Computed values

VTi2Si3C6 in P3m1, #156, -2% axial strain in the [11-20] direction by DFT-PBEsol → density of electronic states g(E) within roughly 0.4 eV on either side of the Fermi level 0.297 states/eV per atom, energy difference ΔE with respect to the unstrained lattice 4.520 meV/atom, stress along the uniaxial loading direction (positive for tension) -6.345 GPa
Ca2ScPuO6 in P21/c, #14 by DFT-r2SCAN → E_f -3.38 eV/atom
ZrTiTe4Br4 in C2, #5 by HSE06+D3(BJ) → volume per atom 27.7 A^3/atom
double perovskite Ba2InTaO6 by strained cells' stresses (r2SCAN) → AMSET input longitudinal modulus 279 GPa
MgFeGa4O8 in Cm by DFT-HSE06 → largest absolute integrated magnetization in any Fe atomic sphere 3.44 Bohr magnetons
Ba2HfO4 in I4/mmm, #139, holes by HSE06 with spin–orbit coupling → Seebeck coefficient (1e+18 cm⁻³ doping, 600 K) 771 μV/K, Seebeck coefficient (1e+19 cm⁻³ doping, 600 K) 573 μV/K, Seebeck coefficient (1e+20 cm⁻³ doping, 600 K) 376 μV/K, Seebeck coefficient (1e+21 cm⁻³ doping, 600 K) 187 μV/K
Na2CoGeO4 in Pmn21, #31 by r2SCAN+U → energy above the convex hull 28 meV/atom, calculated density 3.77 g/cm3
Heusler Ir2MnAl in Fm-3m by DFT-r2SCAN → electron occupation of the 5d subshell per iridium atom 8.2, EF-referenced center of mass of the occupied Ir 5d partial DOS -3.40 eV, electron occupation of the 3d subshell per manganese atom 5.5, EF-referenced center of mass of the occupied Mn 3d partial DOS -3.07 eV, electron occupation of the 3p subshell per aluminum atom 2.4, EF-referenced center of mass of the occupied Al 3p partial DOS -4.61 eV
rutile IrO2(100) on a tetragonal Si3Ge(112) [diamond structure (110)] substrate by r2SCAN+rVV10 → closest atomic contact across the interface 1.67 angstrom, interface dipole barrier 1.08 eV
Co4Al3Si in P4/mmm, #123, external pressure of 10 GPa by DFT-PBEsol → a 2.755 angstrom, c-axis length 11.12 angstrom, calculated density 6.781 g/cm3, mean NN distance 2.371 angstrom
Y3AlN2 in P63/mmc, #194 by r2SCAN, for the best-conducting or the mean polarisation (remark: above a zero of ε1 at 2.47 eV that is too damped to count) → energy ħω_pl of the lowest plasma resonance (highest-conductivity or mean polarisation) 13.00 eV
FeAl3 in P42/mnm by DFT-r2SCAN → temperature derivative of the conduction band minimum energy at 300 K without thermal expansion -0.15 meV/K, ZPR_c at fixed lattice constants -44 meV, conduction band edge shift at 300 K (fixed lattice) -71 meV
perovskite LaInO3 by r2SCAN+rVV10 → magnetization M 0.00 μ_B/atom
W2SSe2Te in P3m1, #156, biaxially strained by +1.6% in the (0001) plane by HSE06+D3 → strain along the (0001) plane normal -0.561 %
Cu2ZnGeTe4 in I-42m, #121 by r2SCAN+rVV10 (remark: without LO-TO splitting) → highest-frequency Γ mode without LO–TO splitting 227 1/cm
Mg6TeS5 in C2/m by Boltzmann equation in the hybrid HSE06 → relative weight of the Wigner coherence term in κ_lat at 300 K (BTE with the HSE06 hybrid functional) 22.75 %, max-to-min anisotropy ratio of the phonon thermal conductivity at 300 K from HSE06 BTE calculations 1.31, lowest principal lattice thermal conductivity (LTC) at 300 K from an HSE06 phonon BTE calculation 1.71 W/(m·K), phonon ⟨Γ/ω⟩ at 300 K (HSE06, BTE) 4.53 %, Tr(κph)/3 at 300 K at the HSE06 level 2.04 W/(m·K)
VGe2 in I4/mmm by rev-vdW-DF2 → density of electronic states g(E) within roughly 0.2 eV on either side of the Fermi level 0.447 states/eV per atom, avg. Fermi velocity vF 4.693 10⁵ m/s
wurtzite ZnSe in P63mc, #186 by GW (G0W0 from HSE06) → calculated band gap 2.88 eV; vs expt.: band gap 2.8 eV (wurtzite, 300 K, direct)
KTaSe3 in P63mc, #186 by r2SCAN+rVV10 → λ_dip (reflectance) 400 nm, R_min at the reflectivity dip 18 %
NbW6Mo in P4/mmm, #123, tantalum-on-niobium substitution (Ta_{Nb}), sublattice concentration 1/4 by vdW-DF2 → density of electronic states g(E) within roughly 0.4 eV on either side of the Fermi level 0.447 states/eV per atom
Y3AgC in Pm-3m by DFT-r2SCAN → distance between the nearest yttrium and carbon atoms 2.45 angstrom, distance between the nearest yttrium and silver atoms 3.46 angstrom
Ca2ZnCdSi2 in C2/m, #12 by DFT-r2SCAN → E_f -0.46 eV/atom
Ag5In in R32, #155, gallium-on-indium substitution (Ga_{In}), sublattice concentration 1/4 by DFT-r2SCAN → density of electronic states g(E) within roughly 0.4 eV on either side of the Fermi level 0.253 states/eV per atom
Ni3Bi2 in P-3m1, #164 by r2SCAN+rVV10 → mean Bader basin volume V_Bader of Ni 12.5 Å3, mean Bader basin volume V_Bader of Bi 28.7 Å3